Calculated properties

When VZn3 (P63/mmc) is calculated with WC (remark: doubtful: it includes the strain energy of another functional's geometry), the ΔE (vs. Pm-3m phase) is 87.20 meV per atom.